Calculations on AgAu₁₅Sn₄ [P4/mmm, #123] (in the Pd₁₅AgSn₄ lattice) with PET-OMat-S (machine-learned potential) yield an incompressibility of 243 GPa.
Calculations on Ni2InP [Pmmn] with r2SCAN meta-GGA yield an incompressibility of 131 GPa.
Calculations on La₄RuZn₂ [C2/m, #12] with r2SCAN meta-GGA yield an incompressibility of 40 GPa.
With DFT (PBEsol), we obtain for hexagonal B₂Nb an incompressibility of 303 GPa.
With SevenNet-0 (machine-learned potential), we obtain for Ag₃V [P6₃/mmc, #194] an incompressibility of 105 GPa.
Calculations on Al₂CuISe₃ [Cm, #8] with SevenNet-0 (machine-learned potential) yield an incompressibility of 36 GPa.
With r2SCAN meta-GGA, we obtain for GaPdSc [P6̄2m, #189] an incompressibility of 117 GPa.
With r2SCAN meta-GGA, we obtain for Ba₃Cu₂O₅S₂Sc₂ [I4/mmm, #139] an incompressibility of 93 GPa.
Calculations on CaIrZn3 [P4/nmm] with r2SCAN meta-GGA yield an incompressibility of 74 GPa.
With r2SCAN meta-GGA, we obtain for Hf₅Zr₄ [P6₃/mcm, #193] an incompressibility of 106 GPa.
Calculations on Cu₃Sc₂Y [P4/mmm, #123] with r2SCAN meta-GGA yield an incompressibility of 88 GPa.
With r2SCAN meta-GGA, we obtain for Be₂Ge₃O₈ [P2/m, #10] an incompressibility of 203 GPa.
With r2SCAN meta-GGA, we obtain for ErPd3Zn2 [P63/mmc] an incompressibility of 125 GPa.
Calculations on Li₂SSe₂TeTl₂ [P1, #1] with DFT (PBEsol) yield an incompressibility of 30 GPa.
Calculations on Cu₂NbO₁₁Ta₃ [Cc, #9] with r²SCAN+U yield an incompressibility of 182 GPa.
With r2SCAN meta-GGA, we obtain for Cu₂S₂Sr [I4₁/amd, #141] an incompressibility of 46 GPa.
With r2SCAN meta-GGA, we obtain for LaNiRuAs2 [P4/nmm] an incompressibility of 138 GPa.
Calculations on chalcocyanite (CuO₄S) with r2SCAN meta-GGA yield an incompressibility of 70 GPa.
With r2SCAN meta-GGA, we obtain for La₃Pd₁₂Zr [P4/mmm, #123] an incompressibility of 130 GPa.
Calculations on BaCaPdZn [R3m] with r²SCAN+rVV10 yield an incompressibility of 26 GPa.
Calculations on Al₈Cu₃Ir [Pm3̄m, #221] with r2SCAN meta-GGA yield an incompressibility of 113 GPa.
With r2SCAN meta-GGA, we obtain for B₄₈Nd₇Th [Pm3̄m, #221] an incompressibility of 184 GPa.
Calculations on Sr3CaMn2O5S2 [I-4m2] with r2SCAN meta-GGA yield an incompressibility of 94 GPa.
Calculations on CoIn2 [I4/mcm] with r2SCAN meta-GGA (remark: doubtful) yield an incompressibility of 101 GPa.
With r²SCAN+rVV10, we obtain for Cd3TeSe2 [Fdd2] an incompressibility of 50 GPa.
With r2SCAN meta-GGA, we obtain for CaGePtSi₂ [I4mm, #107] an incompressibility of 104 GPa.
Calculations on Ta6Fe7 [R-3m] with r2SCAN meta-GGA yield an incompressibility of 194 GPa.
With r2SCAN meta-GGA, we obtain for NbNi2Zn [Pmmn] an incompressibility of 193 GPa.
With r2SCAN meta-GGA, we obtain for V4InGaC2 [P-6m2] an incompressibility of 177 GPa.
Calculations on AlSe [P-6m2] with r²SCAN+rVV10 yield an incompressibility of 31 GPa.
Calculations on Cu₅Ir₂ [R3̄m, #166] with PET-OMat-S (machine-learned potential) yield an incompressibility of 182 GPa.
With r2SCAN meta-GGA, we obtain for TaW3C4 [P-6m2] an incompressibility of 376 GPa.